{"compound": "Nb4GeC2", "space_group": "No. 63", "method": "r²SCAN", "mean atomic volume [Å³ per atom]": 13.9}
{"compound": "Ni2Au2Se5", "space_group": "No. 10", "method": "r²SCAN+rVV10", "mean atomic volume [Å³ per atom]": 21.6}